Computed values

We ran r2SCAN with hybrid band edges on silicon covered by a-Ti0.9Al0.1O1.95 (remark: a learned potential made the glass; this method failed its lab check) and found that its valence band offset (barrier for holes from Si into Ti0.9Al0.1O1.95) is 3.436 eV. When the interface between CdIr and a-HfSiO4 is calculated with r2SCAN with HSE06 band edges (remark: a learned potential made the glass; doubtful), the Schottky barrier height for holes is 4.575 eV. When 4H-SiC covered by a-Si0.8Al0.2O0.76N0.76 is calculated with r2SCAN with hybrid band edges (remark: a learned potential made the glass), the valence band offset (barrier for holes from 4H-SiC into Si0.8Al0.2O0.76N0.76) is 1.038 eV. When the interface between Os3Ir and a-HfO2 is calculated with r2SCAN with HSE06 band edges (remark: a learned potential made the glass; doubtful), the Schottky barrier height for holes is 3.421 eV.